| crystal | space group | method | average volume per atom [Å^3/atom] |
|---|---|---|---|
| LuYMoFe3 | P6_3mc, hexagonal | r2SCAN meta-GGA | 17.0 |
| BaIn4 | C2/m, monoclinic | r2SCAN meta-GGA | 29.9 |